Computed values

Compound & Space group & Theory & Remark & Result \\
\hline
CaAg & P4/mmm & r2SCAN & - & unit-cell volume (Z = 1) 50.15 Å³ \\
MgSc3Ag2 & P4/mmm & PBEsol & - & unit cell volume (6 atoms) 122.6 Å³ \\
HfSi$_2$GeSe$_8$ & Cmm2 & PBEsol & - & volume of the unit cell (Z = 2) 541.0 Å³; volume per atom 22.54 Å³ \\
C$_2$BiSbO$_6$ & R3m & MACE-MPA-0+D3(BJ) (machine-learned potential) & - & unit cell volume (hexagonal axes) 405.2 Å³; number of atoms in the cell 30 \\
Sr$_2$AgGe$_2$ & C2/m & MACE-MPA-0 (machine-learned potential) & - & unit cell volume (Z = 4) 545.3 Å³; volume per atom 27.26 Å³ \\
HoAu6 & R-3 & vdW-DF3-opt2 & - & volume of the conventional unit cell (hexagonal axes, 21 atoms) 387.2 Å³ \\
In$_3$Al$_3$P$_2$As$_4$ & P3m1 & PBEsol & - & volume of the unit cell 294.1 Å³; number of atoms in the cell 12 \\
C$_{10}$H$_{11}$Cl$_4$GaN$_2$ & Cmc2$_1$ & r2SCAN+rVV10 & - & cell volume V 1408 Å³; number of atoms in the cell 112 \\
GaTa$_3$N$_6$ & P2$_1$/m & r2SCAN & - & unit cell volume 214.2 Å³; number of formula units Z 2 \\
CaYAu$_6$ & C2/m & r2SCAN & - & conventional cell volume (16 atoms) 318.1 Å³ \\
La2ZnGa3Al4 & P-4m2 & PET-OMAD-S (machine-learned potential) & - & unit-cell volume 196.3 Å³; number of formula units Z 1; volume per atom 19.63 Å³ \\
Cd$_2$Hg$_3$Te$_5$ & I$\bar{4}$m2 & SevenNet-l3i5 (machine-learned potential) & - & volume of the conventional unit cell (20 atoms) 735.1 Å³ \\
barium titanium trisulfide & P4mm & SOGGA & doubtful & unit cell volume 106.3 Å³; number of atoms in the cell 5 \\
Cs$_4$PtCrSe$_4$ & P2$_1$ & PBE & - & unit cell volume 697.0 Å³; number of formula units Z 2 \\
MgCdSe2 & R3m & PET-OMAD-S+D3(BJ) (machine-learned potential) & - & cell volume (hexagonal axes) 315.2 Å³; number of atoms in the cell 12; volume per atom 26.26 Å³ \\
TiTa$_8$ & I4/mmm & r2SCAN+rVV10 & - & cell volume V 319.7 Å³; number of atoms in the cell 18 \\